First-principles data

## C2/m Ni3Sn4(100) on I4/mmm Mn2Au(103)
r²SCAN+rVV10 results
ideal work of separation (W_sep): 2.68 J m-2
shortest nearest-neighbour distance across the interface: 2.35 Å
contact potential difference Φ(Ni3Sn4) − Φ(Mn2Au): -0.0685 eV

## Al2As3Ga (#9), Cr_Ga defect, at the chemical potential limit most favorable to the defect
r²SCAN with HSE06 band edges results
defect formation energy ΔH_D,q (q = +1, E_F = E_V): 1.10 eV
defect formation energy ΔH_D,q (q = 0, E_F = E_V): 1.47 eV
defect formation energy ΔH_D,q (q = -1, E_F = E_V): 2.62 eV
defect formation energy ΔH_D,q (q = -2, E_F = E_V): 4.51 eV

## F7Li4Tl (#216), at 300 kelvin
r²SCAN results
wavenumber below which vibrational modes carry 50% of the heat current: 55 cm⁻¹
wavenumber below which vibrational modes carry 90% of the heat current: 237 cm⁻¹

## Hf3Ni2Si3 (#63)
r²SCAN results
unscreened Drude plasma energy: 3.35 eV
minimum unscreened plasma energy over polarizations: 2.74 eV
lowest plasmon frequency: 19.64 eV
solar absorptance of an opaque sample: 49 %
VLT (10 nm film): 26 %
width of the hyperbolic region: 0.00 eV

## Ba3W2O9 (R-3m)
HSE06+BSE results
lowest direct exciton binding energy: 0.818 eV
lowest optically allowed excitonic transition energy: 3.515 eV
n at 589 nm including e–h interaction: 2.220

## Ca2Ga4Pt5 (#69)
r²SCAN results
unscreened Drude plasma energy: 3.93 eV
minimum unscreened plasma energy over polarizations: 2.54 eV
lowest plasmon frequency: 12.69 eV
plasmonic figure of merit −ε′/ε″ at 633 nm: 0.57
solar absorptance of an opaque sample: 40 %

## As4HfNi3PdTi2 (#6)
r²SCAN results
average Bader charge of Hf: 1.73 e
average Bader charge of Ti: 1.42 e
average Bader charge of Ni: -0.16 e
average Bader charge of Pd: -0.48 e
average Bader charge of As: -0.91 e

## TiZr5 (#38)
r²SCAN results
NN Zr–Ti separation: 3.11 Å
NN Zr–Zr separation: 3.11 Å

## CaYCuTeSe2 (Cmcm), Cr on Cu's site
r²SCAN+rVV10 with HSE06 band edges results
remark: further charges may be stable
emission linewidth at 300 K for electron capture by the +1 charge state: 0.28 eV

## Ba2In4PdPt3 (#115)
r²SCAN results
calculated E_g (with SOC): 0.00 eV

## Ag2F8Hg (#124)
r²SCAN results
E_form: -1.32 eV per atom

## ordered Mg0.75Cd0.25O (#156)
rMS-RPBEl results
m_h* (harmonic average over directions): 1.214 mₑ

## Ti2VSe6 (C2/m)
r²SCAN+rVV10 results
E_exfol: 19.9 meV/Å^2
E_exf per atom: 70 meV per atom
interlayer binding energy for an energetically more favourable stacking: 22.1 meV/Å^2
Fermi-level DOS of the isolated layer: 0.30 per eV per atom
single-layer work function Φ: 5.71 eV

## PtYbZn (#62)
r²SCAN results
interband contribution to ε_2 at 3 eV: 11
interband contribution to ε_2 at 5 eV: 5.4

## Bi2Ge2Te5 (#160)
r²SCAN+rVV10 shifted to the HSE06 gap results
refractive index for 589 nm light polarised normal to the c axis: 6.31
index of refraction for c-polarized light (589 nm): 6.04

## Li2Pd2ScSn2Y (#115)
r²SCAN shifted to the HSE06 gap results
RI (long-wavelength limit): 4.44
optical dielectric constant: 19.7
refractive index at 589 nm: 4.68
Δn (long-wavelength limit): 0.014
optical birefringence at 589 nm: 0.017
optical absorption edge at 1 μm⁻¹ (direct transitions only): 1.01 eV